Computed values

compound & space group & functional & remark & result \\
\hline
TaV$_2$C$_2$ & R$\bar{3}$m & PET-MAD-S 1.6 (machine-learned potential) & - & unit-cell volume (hexagonal axes) 164.6 Å³; number of atoms in the cell 15 \\
TiZr$_2$S$_6$ & Immm & MACE-MPA-0 (machine-learned potential) & doubtful: it relaxed to a cell whose proportions differ from the given one's by over 8% & unit-cell volume (Z = 2) 349.5 Å³ \\
CsBeBr$_3$ & Cmc2$_1$ & PET-OMAD-S (machine-learned potential) & - & volume of the conventional unit cell (20 atoms) 663.7 Å³ \\
Tl$_3$SbTe$_3$ & R3m & GGA-PBE & - & unit-cell volume (hexagonal axes, Z = 3) 793.8 Å³; volume per atom 37.80 Å³ \\
HgScAu & P-62m & r2SCAN meta-GGA & - & unit cell volume 179.8 Å³; number of formula units Z 3; volume per atom 19.98 Å³ \\
CsNaI2 & P4/mmm & GGA-PBEsol & - & conventional cell volume 188.3 Å³; number of formula units Z 1; volume per atom 47.07 Å³ \\
ZrRu$_2$O$_5$ & Pmn2$_1$ & r2SCAN meta-GGA & - & volume of the unit cell (Z = 10) 932.0 Å³ \\
TiRuRh$_2$ & P4/mmm & MACE-MPA-0 (machine-learned potential) & - & unit cell volume (4 atoms) 57.43 Å³ \\
Ba$_3$EuO$_4$ & Pm$\bar{3}$m & GGA-PBE & - & unit-cell volume (8 atoms) 163.6 Å³; volume per atom 20.46 Å³ \\
HfTiGe$_2$ & Pmma & GGA-PBEsol & - & volume of the unit cell 135.7 Å³; number of formula units Z 2 \\
Pt$_3$Cd$_3$Ga$_2$ & Pmm2 & GGA-PBEsol & - & volume of the unit cell 134.8 Å³; number of atoms in the cell 8; volume per atom 16.85 Å³ \\
LaScS3 & Pnma & r2SCAN meta-GGA & - & cell volume V 433.8 Å³; number of formula units Z 4 \\
CsNS & Amm2 & r2SCAN+D4 & - & cell volume V 153.6 Å³; number of atoms in the cell 6; volume per atom 25.60 Å³ \\
GaN & P42/mnm & HSE06 hybrid DFT & - & unit cell volume (Z = 4) 95.17 Å³ \\
CaMnSiCO6 & R3 & r2SCAN meta-GGA & - & volume of the unit cell (hexagonal axes, Z = 3) 360.4 Å³; volume per atom 12.01 Å³ \\
Li$_2$EuGeS$_4$ & I$\bar{4}$2m & rVV10 & - & volume of the conventional unit cell (16 atoms) 330.6 Å³ \\
NaSr2LaTi4O12 & P-42m & r2SCAN meta-GGA & - & unit cell volume 234.8 Å³; number of formula units Z 1; volume per atom 11.74 Å³ \\
Sn$_2$SiTe$_6$ & C2/c & r2SCAN+rVV10 & - & unit cell volume (Z = 4) 1308 Å³ \\
BaSr$_2$Zn$_3$O$_6$ & C2 & r2SCAN meta-GGA & - & unit cell volume (Z = 2) 376.7 Å³ \\
WMoAl$_{10}$ & P312 & EAM (force field) & - & volume of the conventional unit cell 203.7 Å³; number of atoms in the cell 12 \\
ZrNbGaC & P3m1 & MACE-MPA-0 (machine-learned potential) & - & conventional cell volume (Z = 4) 253.5 Å³ \\
Sr3CaS3O & Amm2 & AM05 & - & volume of the conventional unit cell 390.4 Å³; number of atoms in the cell 16 \\
cobalt digermanide & Fm$\bar{3}$m & SCAN & - & conventional cell volume 173.7 Å³; number of atoms in the cell 12 \\
Al2GaInP3As & Cm & PET-OMat-S (machine-learned potential) & - & volume of the unit cell 364.0 Å³; number of formula units Z 2 \\